DFT results

zinc-blende ZnS in F-43m, #216 / r²SCAN / E_f: -0.98 eV/atom [measured: formation enthalpy -206 kJ/mol (zincblende, 298.15 K)]
Rb6Po2S in Pnma, #62 / r²SCAN+rVV10 / E_f: -1.11 eV/atom